Simulation summary

Sr₆GeN₂Se (Pmn2₁) by hybrid DFT (HSE06) -> unit cell volume (Z = 2) 535.0 Å³
CsTlBaPt2Ir4B7N7Te12 (P3) by r2SCAN+rVV10 -> volume of the conventional unit cell (Z = 1) 803.2 Å³
BiTaO₄ (I4₁/a) by DFT (r2SCAN) -> cell volume V (Z = 4) 320.9 Å³, volume per atom 13.37 Å³
TaMoS3Se (P3m1) by r2SCAN+D3(BJ) -> volume of the unit cell 115.7 Å³, number of formula units Z 1, volume per atom 19.28 Å³